formula; space group; theory; log moment slope with log volume; hydrostatic bulk modulus [GPa]
InTiZnZr; #99; DFT (r2SCAN); 1.71; 102